| compound | symmetry | method | E_form [eV atom⁻¹] |
|---|---|---|---|
| Ca2AgCuP2 | P-6m2 | HSE06 | -0.9 |